Computed values

- titanium platinum nitride (Ti2PtN) [R-3m]: r2SCAN meta-GGA energy above the convex hull 78 meV atom⁻¹, atomization energy per atom 6.36 eV atom⁻¹, density of states at the Fermi energy 0.52 per eV per atom, bare Sommerfeld coefficient 4.92 mJ/(mol K²), crystal density 9.99 g/cm^3, formation energy with SOC -1.392 eV atom⁻¹
- Y2ZnGeO6 [Pca21]: PET-MAD, harmonic, at constant volume, on a structure that the potential relaxed and DFT didn't constant-volume heat capacity CV at 298 K (MLIP, harmonic approximation) 194 J/(mol K)
- Mo-Cr-Ga compound MoCr2Ga [P42/mmc]: r2SCAN meta-GGA energy above the convex hull 123 meV atom⁻¹, atomization energy per atom 3.85 eV atom⁻¹, density of states at the Fermi energy 0.51 per eV per atom, bare Sommerfeld coefficient 4.80 mJ/(mol K²), crystal density 8.00 g/cm^3
- Ca4GeN4 [P21/c]: r2SCAN meta-GGA vibrational entropy at 50 K 8.1 J/(mol K), vibrational entropy at 100 K 40.5 J/(mol K), vibrational entropy at 200 K 117.9 J/(mol K), vibrational entropy at 298 K 183.6 J/(mol K), vibrational entropy at 600 K 323.1 J/(mol K), vibrational entropy at 1000 K 432.9 J/(mol K)
- yttrium indium oxide (Y3InO) [P1]: r2SCAN+rVV10 energy above the convex hull 83 meV atom⁻¹, atomization energy per atom 5.24 eV atom⁻¹, density of states at the Fermi energy 0.44 per eV per atom, bare Sommerfeld coefficient 5.25 mJ/(mol K²), crystal density 5.26 g/cm^3
- nickel vanadium telluride (NiVTe4) [C2/m]: r2SCAN+rVV10 energy above the convex hull 96 meV atom⁻¹, atomization energy per atom 3.61 eV atom⁻¹, density of states at the Fermi energy 0.39 per eV per atom, bare Sommerfeld coefficient 5.58 mJ/(mol K²), crystal density 6.86 g/cm^3, formation energy with SOC -0.302 eV atom⁻¹
- Li2CeMgSe4 [P2/m]: r2SCAN meta-GGA CV at 50 K 68.0 J/(mol K), CV at 100 K 137.6 J/(mol K), CV at 200 K 180.0 J/(mol K), CV at 298 K 190.4 J/(mol K), CV at 600 K 196.8 J/(mol K), CV at 1000 K 198.4 J/(mol K)
- Ca2P2O7·2H2O [P-1]: r2SCAN meta-GGA CV at 50 K 34 J/(mol K), CV at 100 K 104 J/(mol K), CV at 200 K 192 J/(mol K), CV at 298 K 246 J/(mol K), CV at 600 K 330 J/(mol K), CV at 1000 K 371 J/(mol K)
- Ba-Sr-Mg compound Ba2SrMg [P4/mmm]: r2SCAN meta-GGA energy above the convex hull 26 meV atom⁻¹, atomization energy per atom 1.92 eV atom⁻¹, density of states at the Fermi energy 0.96 per eV per atom, bare Sommerfeld coefficient 9.00 mJ/(mol K²), crystal density 3.05 g/cm^3
- strontium tantalum oxide (Sr5Ta5O17) [Pnnm]: r2SCAN meta-GGA energy above the convex hull 8 meV atom⁻¹, atomization energy per atom 6.89 eV atom⁻¹, density of states at the Fermi energy 0.09 per eV per atom, bare Sommerfeld coefficient 5.7 mJ/(mol K²), crystal density 7.19 g/cm^3, formation energy with SOC -3.296 eV atom⁻¹
- Mg3ZnAl12 [P4/mmm]: r2SCAN meta-GGA energy above the convex hull 44 meV atom⁻¹, atomization energy per atom 3.08 eV atom⁻¹, density of states at the Fermi energy 0.36 per eV per atom, bare Sommerfeld coefficient 13.8 mJ/(mol K²), crystal density 2.84 g/cm^3
- calcium lanthanum palladium germanide (CaLa2Pd4Ge3) [P-4m2]: r2SCAN meta-GGA energy above the convex hull 80 meV atom⁻¹, atomization energy per atom 4.65 eV atom⁻¹, density of states at the Fermi energy 0.57 per eV per atom, bare Sommerfeld coefficient 13.3 mJ/(mol K²), crystal density 7.68 g/cm^3
- Ho-Ni-Bi compound Ho5Ni2Bi [I4/mcm]: r2SCAN meta-GGA (remark: 4f levels left out) energy above the convex hull 17 meV atom⁻¹, density of states at the Fermi energy 0.79 per eV per atom, bare Sommerfeld coefficient 14.96 mJ/(mol K²), crystal density 9.88 g/cm^3, formation energy with SOC -0.508 eV atom⁻¹
- amorphous W70Nb12B18 alloy: r2SCAN meta-GGA (remark: a learned potential made the glass) lattice vibrational entropy at 300 K 3.79 k_B per atom, phonon zero-point energy 39.8 meV atom⁻¹
- lanthanum zirconium palladium antimonide (LaZrPd2Sb2) [P-3m1]: PBEsol+DMFT Sommerfeld coefficient γ 6.288 mJ/(mol K²)
- Fe-Co-Ni compound Fe2CoNi3 [P-3m1]: PBEsol+DMFT Sommerfeld coefficient γ 106.38 mJ/(mol K²)